Calculated properties

Within r2SCAN, barium selenite (BaSeO3) (space group P2_1/m) is found to have a second-order elastic constant C44 of 18.9 GPa, a second-order elastic constant C55 of 24.7 GPa, a second-order elastic constant C66 of 37.3 GPa, a second-order elastic constant C15 of 7.2 GPa, a second-order elastic constant C25 of 3.8 GPa and a second-order elastic constant C35 of 11.7 GPa.